DFT results

rock-salt TiN (Fm-3m) by revPBE+D3 => polycrystalline shear modulus G 210 GPa, effective isotropic Young modulus Y 511 GPa, effective isotropic Poisson ratio 0.219, single-crystal elastic constant C11 683 GPa, single-crystal elastic constant C12 114 GPa, single-crystal elastic constant C13 114 GPa; vs experiment: shear modulus 173 GPa (Brillouin scattering), Young's modulus 350 GPa, Poisson's ratio 0.25, C11 631 GPa (cubic), C12 165 GPa (cubic)
Mg2CdZnO4 (I-42m), +2.4% biaxial strain parallel to (001) by DFT-r2SCAN => frequency of the lowest Γ-point optical mode (negative values denote imaginary frequencies) 126.8 1/cm, direction-averaged optical dielectric constant 3.716, polarization-averaged long-wavelength refractive index 1.928
Zr12PdZn3 (P4/mmm) by DFT-r2SCAN => ħω_p 2.81 eV, Fermi velocity vF (rms) 2.65 ×10⁵ m/s, interconnect figure of merit ρλ 18.0 ×10⁻¹⁶ Ω m², plasma frequency along the direction where it is lowest 2.31 eV, Drude plasma energy (maximum over directions) 3.03 eV, figure of merit ρλ along the optimal transport axis 15.6 ×10⁻¹⁶ Ω m²
NaPd3O4(211) slab (Pm-3n) by DFT-r2SCAN => adsorption energy E_ads of H at the r2SCAN level -1.66 eV, CO adsorption energy (r2SCAN) -2.148 eV, r²SCAN adsorption energy difference ΔE_H − ΔE_CO 0.48 eV
Y3Zr4 (P63/m) by DFT-r2SCAN => ħω_p 2.01 eV, Fermi velocity vF (rms) 1.65 ×10⁵ m/s, interconnect figure of merit ρλ 22.5 ×10⁻¹⁶ Ω m², plasma frequency along the direction where it is lowest 1.95 eV, Drude plasma energy (maximum over directions) 2.04 eV, figure of merit ρλ along the optimal transport axis 22.1 ×10⁻¹⁶ Ω m²
Rh3PtZn4 (P4/mmm) by DFT-r2SCAN => unscreened Drude plasma energy 6.09 eV, smallest eigenvalue of the unscreened plasma frequency tensor 5.17 eV, first (lowest) plasmon energy 19.24 eV, plasmonic quality factor −ε1/ε2 at 633 nm 0.14, solar absorptance at zero transmittance 36 %, luminous transmittance T_lum for a 10 nm thin film 27 %
HfTa5B4 (P4/m) by DFT-r2SCAN => size of the B NMR quadrupolar coupling CQ 0.190 MHz, highest ν_NQR(B) 0.108 MHz
Mo2Rh5Ir (Amm2) by DFT-r2SCAN => interband contribution to ε2 at 3 eV 37, interband contribution to ε2 at 5 eV 8.8
Rb2Sb4S7 (P-1) by HSE06+D3 => heat of formation -0.62 eV per atom
Pd2TiSi (Cmcm) by DFT-r2SCAN => heat of formation -0.70 eV per atom
Y2Ru3Ga4 (Fmmm) by DFT-r2SCAN => maximum spin moment within an atomic sphere 0.93 μB
CaIn2Sn6 (C2/m) by DFT-r2SCAN => orbital-resolved DOS at EF for Ca 3d (eV⁻¹ per Ca atom) 0.30, orbital-resolved DOS at EF for In 5s (eV⁻¹ per In atom) 0.11, orbital-resolved DOS at EF for In 5p (eV⁻¹ per In atom) 0.27, orbital-resolved DOS at EF for Sn 5s (eV⁻¹ per Sn atom) 0.061, orbital-resolved DOS at EF for Sn 5p (eV⁻¹ per Sn atom) 0.39
Rb2HOBr (P21/m), +1% [001] uniaxial strain by DFT-r2SCAN => calculated bandgap energy 4.04 eV
C11H14ClNOS (P21) by r2SCAN+rVV10 => zz component of the O electric-field-gradient tensor in its principal axis system 13.5 ×10²¹ V/m², O quadrupolar asymmetry parameter ηQ 0.37, size of the O NMR quadrupolar coupling CQ 8.38 MHz, highest ν_NQR(O) 2.45 MHz, zz component of the N electric-field-gradient tensor in its principal axis system -7.41 ×10²¹ V/m², N quadrupolar asymmetry parameter ηQ 0.26
LuAuGe (P63mc), holes by r2SCAN + SOC (remark: The undoped crystal's own electrons and holes change the coefficient by 10 μV/K or more up to 10²⁰ per cm³ at 300 K, up to 10²⁰ at 600 K and up to 10²⁰ at 900 K, and the second set's often at heavier doping and lower temperature too. Those values, of which some even have their sign reversed, hang on the overlap, and on giving electrons and holes the same relaxation time. r2SCAN can close a real gap) => 900 K Seebeck coefficient when doped to 1e+18 carriers per cubic centimeter -41 uV/K, 900 K Seebeck coefficient when doped to 1e+19 carriers per cubic centimeter -40 uV/K, 900 K Seebeck coefficient when doped to 1e+20 carriers per cubic centimeter -26 uV/K, 900 K Seebeck coefficient when doped to 1e+21 carriers per cubic centimeter 48 uV/K
BaPd2Zn2 (Fddd) by DFT-r2SCAN => bulk elastic modulus 49 GPa
Co2Si3P (P-4m2) by DFT-r2SCAN => orbital-resolved DOS at EF for Co 3d (eV⁻¹ per Co atom) 0.30, orbital-resolved DOS at EF for Si 3p (eV⁻¹ per Si atom) 0.13, orbital-resolved DOS at EF for P 3p (eV⁻¹ per P atom) 0.12
C30H28Co2N6O10 (P-1) by r2SCAN+rVV10 => bulk elastic modulus 26 GPa
Y6GaS4 (Cmcm) by DFT-PBEsol => mass density 4.99 g/cm^3, density of states at the Fermi level 0.54 per eV per atom
HfSn4S6Se4 (P3m1) by PET-OMat-S+D3(BJ) (machine-learned potential) (remark: without LO-TO splitting) => top zone-centre optical mode 346 1/cm
ScAu2Zn2Ga (P-3m1) by DFT-r2SCAN (remark: metallic, and in good metals electrons carry most of the heat) => bulk-to-shear modulus ratio 7.66, vl 3.42 km/s, transverse acoustic velocity 1.14 km/s, mean acoustic wave velocity 1.30 km/s, Debye temperature θD 150 K, κ_min 0.48 W/m-K
CdZnSi2SbP3 (P1) by DFT-r2SCAN => electron effective mass m* 0.30 m₀
BaCuSeF(101) slab (P4/nmm), terminated by Se over CuF by DFT-r2SCAN => outward relaxation of surface Se atoms relative to the slab center -0.10 angstrom
Sc2NbRu3 (Cmmm) by DFT-r2SCAN => absorption cross section per unit volume of a small sphere in water from 400 to 700 nm 9.1 μm²/μm³, absorption cross section per unit volume of a small sphere in water from 700 to 1350 nm 4.9 μm²/μm³